First-principles data

Within PET-OMAD-S (machine-learned potential), ZnCd₃Te₄ (P4̄3m) is found to have a volume of the unit cell of 260.6 Å³ and a number of formula units Z of 1.
Pd2Au3Ag2Si3 (P2/m) was studied in PET-OMat-S (machine-learned potential), where its volume of the unit cell (10 atoms) equals 172.5 Å³.
chalcopyrite CuAlS₂ (I4̄2d) was studied in r2SCAN+rVV10, where its volume of the unit cell (Z = 4) equals 290.4 Å³.
Within r2SCAN meta-GGA, La4NiIr2 (C2/m) is found to have a volume of the unit cell (14 atoms) of 394.1 Å³.